[r²SCAN+rVV10 and r²SCAN] monoclinic BaSnS2 (Pm): electron Frohlich coupling = 0.949, electron polaron binding = 28 meV, electron polaron mass = 0.40 m_e, hole Frohlich coupling = 1.03, hole polaron binding = 30 meV, hole polaron mass = 0.46 m_e
[r2SCAN] Cd4Al6O12S (I-43m): electron Frohlich coupling = 1.90, electron polaron binding = 103 meV, electron polaron mass = 0.57 m_e, hole Frohlich coupling = 10.3, mean longitudinal polar phonon = 53 meV
[r2SCAN] Bi4Nb2O11 (P-1): electron Frohlich coupling = 3.54, electron polaron binding = 231 meV, hole Frohlich coupling = 6.00, mean longitudinal polar phonon = 64 meV
[r²SCAN+rVV10 and r²SCAN] monoclinic LiGaBr3 (P2_1/m): electron Frohlich coupling = 4.13, electron polaron binding = 125 meV, electron polaron mass = 3.6 m_e, hole Frohlich coupling = 6.09, mean longitudinal polar phonon = 28 meV
[r2SCAN] malayaite (CaSnSiO5): electron Frohlich coupling = 3.02, electron polaron binding = 151 meV, electron polaron mass = 0.83 m_e, hole Frohlich coupling = 8.26, mean longitudinal polar phonon = 48 meV
[r2SCAN] Cu2MgTiSe4 (I-42m): electron Frohlich coupling = 0.476, electron polaron binding = 16 meV, electron polaron mass = 0.87 m_e, mean longitudinal polar phonon = 33 meV
[r2SCAN] cubic Rb2Sr2(CO3)3 (I2_13): electron Frohlich coupling = 4.45, electron polaron binding = 179 meV, electron polaron mass = 2.0 m_e, hole Frohlich coupling = 15.7, mean longitudinal polar phonon = 38 meV
[r2SCAN] monoclinic zinc molybdate (ZnMoO4) (P2_1/c): electron Frohlich coupling = 4.58, electron polaron binding = 248 meV, hole Frohlich coupling = 4.23, hole polaron binding = 229 meV, hole polaron mass = 7.2 m_e, mean longitudinal polar phonon = 51 meV
[r2SCAN] hexagonal BaPdO3 (P6_3mc): electron Frohlich coupling = 3.57, electron polaron binding = 129 meV, electron polaron mass = 3.6 m_e, hole Frohlich coupling = 6.14, mean longitudinal polar phonon = 35 meV
[r2SCAN] tetragonal ZnBeO2 (I-42d): electron Frohlich coupling = 1.28, electron polaron binding = 114 meV, electron polaron mass = 0.49 m_e, hole Frohlich coupling = 2.93, hole polaron binding = 268 meV, mean longitudinal polar phonon = 87 meV
[r²SCAN+rVV10 and r²SCAN] trigonal Mg2Ga2Te5 (P-3m1): electron Frohlich coupling = 0.368, electron polaron binding = 8.6 meV, electron polaron mass = 0.12 m_e, hole Frohlich coupling = 1.26, hole polaron binding = 30 meV, mean longitudinal polar phonon = 23 meV
[r2SCAN] monoclinic silver monofluorophosphate (Ag2PO3F) (C2/c): electron Frohlich coupling = 2.81, electron polaron binding = 95 meV, electron polaron mass = 0.85 m_e, mean longitudinal polar phonon = 33 meV
[r²SCAN+rVV10 and r²SCAN] trigonal BaCa2Te3 (P-3m1): electron Frohlich coupling = 1.31, electron polaron binding = 31 meV, electron polaron mass = 0.48 m_e, hole Frohlich coupling = 1.34, hole polaron binding = 32 meV, hole polaron mass = 0.53 m_e
[r²SCAN+rVV10 and r²SCAN] monoclinic InSbSe (Cm): electron Frohlich coupling = 0.343, electron polaron binding = 7.5 meV, electron polaron mass = 0.28 m_e, hole Frohlich coupling = 0.577, hole polaron binding = 13 meV, hole polaron mass = 0.68 m_e
[r²SCAN+rVV10 and r²SCAN] tetragonal Ag3InAl2Se6 (I-4): electron Frohlich coupling = 0.359, electron polaron binding = 9.9 meV, electron polaron mass = 0.15 m_e, hole Frohlich coupling = 0.804, hole polaron binding = 22 meV, mean longitudinal polar phonon = 27 meV
[r2SCAN] rhombohedral YCuSc4S8 (R3m): electron Frohlich coupling = 1.13, electron polaron binding = 49 meV, electron polaron mass = 0.92 m_e, hole Frohlich coupling = 2.09, hole polaron binding = 92 meV, hole polaron mass = 4.2 m_e